Ba2Y9P8 (space group P-3m1) by r²SCAN+rVV10 → ω_max(Γ) without LO-TO splitting 323 cm⁻¹, wavenumber of the softest optical phonon 18 cm⁻¹, frequency of Ba vibrating in phase with its periodic images 41 cm⁻¹